ZnGeO₃ (Amm2, orthorhombic) by r²SCAN -> electron–LO-phonon coupling constant α_e 1.47, binding energy of the electron polaron 96 meV, electron effective mass including polaronic renormalisation 0.44 mₑ, Fröhlich coupling constant α for holes 4.37, polaronic binding energy of a hole 283 meV, average LO phonon energy 64 meV
BaSnV2O8 (C2/m) by r²SCAN -> electron–LO-phonon coupling constant α_e 7.71, Fröhlich coupling constant α for holes 6.86, average LO phonon energy 39 meV
LaInTeO₆ (P312, trigonal) by r²SCAN -> electron–LO-phonon coupling constant α_e 2.31, binding energy of the electron polaron 134 meV, electron effective mass including polaronic renormalisation 0.82 mₑ, average LO phonon energy 56 meV
Dy3WO6(BO3) (P63) by r²SCAN -> electron–LO-phonon coupling constant α_e 4.22, binding energy of the electron polaron 297 meV, electron effective mass including polaronic renormalisation 7.7 mₑ, average LO phonon energy 66 meV
CaMg3(CO3)4 (R32) by r²SCAN -> electron–LO-phonon coupling constant α_e 5.35, binding energy of the electron polaron 324 meV, electron effective mass including polaronic renormalisation 6.8 mₑ, average LO phonon energy 56 meV
Cs₃Ho₂Br₉ (R-3c, rhombohedral) by r2SCAN+rVV10 and r2SCAN -> electron–LO-phonon coupling constant α_e 8.75, Fröhlich coupling constant α for holes 6.56, average LO phonon energy 14 meV
Ca₃AlN₃ (P2₁/c, monoclinic) by r²SCAN -> electron–LO-phonon coupling constant α_e 1.29, binding energy of the electron polaron 78 meV, electron effective mass including polaronic renormalisation 0.49 mₑ, average LO phonon energy 59 meV
Sr₂Bi₂O₅ (Pnma, orthorhombic) by r²SCAN -> electron–LO-phonon coupling constant α_e 2.14, binding energy of the electron polaron 108 meV, electron effective mass including polaronic renormalisation 1.0 mₑ, Fröhlich coupling constant α for holes 3.64, polaronic binding energy of a hole 188 meV, average LO phonon energy 49 meV
Ba₅(BO₃)₃(CN) (C222₁, orthorhombic) by r²SCAN -> electron–LO-phonon coupling constant α_e 17.2, Fröhlich coupling constant α for holes 7.94, average LO phonon energy 41 meV
delta-SrSiO₃ by r²SCAN -> electron–LO-phonon coupling constant α_e 2.88, binding energy of the electron polaron 156 meV, electron effective mass including polaronic renormalisation 0.88 mₑ, Fröhlich coupling constant α for holes 9.34, average LO phonon energy 52 meV
Ge₃AsP₂ (C2/m, monoclinic) by r2SCAN+rVV10 and r2SCAN -> electron–LO-phonon coupling constant α_e 0.082, binding energy of the electron polaron 2.8 meV, electron effective mass including polaronic renormalisation 0.40 mₑ, Fröhlich coupling constant α for holes 0.109, polaronic binding energy of a hole 3.7 meV, effective mass of the hole polaron 0.37 mₑ
Ca₂Sn₃O₈ (P6₃mc, hexagonal) by r²SCAN -> electron–LO-phonon coupling constant α_e 1.57, binding energy of the electron polaron 107 meV, electron effective mass including polaronic renormalisation 0.48 mₑ, average LO phonon energy 67 meV
BaSi(PO₄)₂ (C2/m, monoclinic) by r²SCAN -> electron–LO-phonon coupling constant α_e 2.83, binding energy of the electron polaron 184 meV, electron effective mass including polaronic renormalisation 0.95 mₑ, average LO phonon energy 63 meV
C4H7KO6 (Cc) by r2SCAN+rVV10 and r2SCAN -> electron–LO-phonon coupling constant α_e 7.00, Fröhlich coupling constant α for holes 15.0, average LO phonon energy 55 meV
Zr₃O₃N₂ (Cmc2₁, orthorhombic) by r²SCAN -> electron–LO-phonon coupling constant α_e 2.49, binding energy of the electron polaron 216 meV, Fröhlich coupling constant α for holes 2.72, polaronic binding energy of a hole 240 meV, average LO phonon energy 84 meV
AgZnGaSe₃ (Cm, monoclinic) by r2SCAN+rVV10 and r2SCAN -> electron–LO-phonon coupling constant α_e 0.253, binding energy of the electron polaron 7.3 meV, electron effective mass including polaronic renormalisation 0.11 mₑ, Fröhlich coupling constant α for holes 0.880, polaronic binding energy of a hole 26 meV, effective mass of the hole polaron 1.1 mₑ
Cs2SrP2O7 (C2/c) by r²SCAN -> electron–LO-phonon coupling constant α_e 3.49, binding energy of the electron polaron 140 meV, electron effective mass including polaronic renormalisation 1.0 mₑ, Fröhlich coupling constant α for holes 14.1, average LO phonon energy 38 meV
Mg2AlTaN4 (Pmn21) by r²SCAN -> electron–LO-phonon coupling constant α_e 1.24, binding energy of the electron polaron 119 meV, electron effective mass including polaronic renormalisation 1.3 mₑ, Fröhlich coupling constant α for holes 1.70, polaronic binding energy of a hole 164 meV, effective mass of the hole polaron 2.6 mₑ
Ag₂ZnSiS₄ (Pmn2₁, orthorhombic) by r²SCAN -> electron–LO-phonon coupling constant α_e 0.522, binding energy of the electron polaron 19 meV, electron effective mass including polaronic renormalisation 0.25 mₑ, Fröhlich coupling constant α for holes 1.19, polaronic binding energy of a hole 44 meV, effective mass of the hole polaron 1.4 mₑ
cubic La₂O₃ by r²SCAN -> electron–LO-phonon coupling constant α_e 2.36, binding energy of the electron polaron 156 meV, electron effective mass including polaronic renormalisation 1.1 mₑ, Fröhlich coupling constant α for holes 4.23, polaronic binding energy of a hole 288 meV, effective mass of the hole polaron 6.2 mₑ
Cu4TiTe4 (I-42m) by r²SCAN -> electron–LO-phonon coupling constant α_e 0.125, binding energy of the electron polaron 2.8 meV, electron effective mass including polaronic renormalisation 0.85 mₑ, average LO phonon energy 22 meV
NaAg(NO₂)₂ (Fdd2, orthorhombic) by r²SCAN -> electron–LO-phonon coupling constant α_e 10.9, Fröhlich coupling constant α for holes 11.1, average LO phonon energy 26 meV
In₂GaAlS₆ (C2/c, monoclinic) by r²SCAN -> electron–LO-phonon coupling constant α_e 1.13, binding energy of the electron polaron 39 meV, electron effective mass including polaronic renormalisation 0.50 mₑ, Fröhlich coupling constant α for holes 3.03, polaronic binding energy of a hole 108 meV, effective mass of the hole polaron 5.4 mₑ
Nd₅As₂O₁₀Cl (C2/m, monoclinic) by r²SCAN -> electron–LO-phonon coupling constant α_e 3.52, binding energy of the electron polaron 149 meV, electron effective mass including polaronic renormalisation 1.7 mₑ, Fröhlich coupling constant α for holes 7.79, average LO phonon energy 40 meV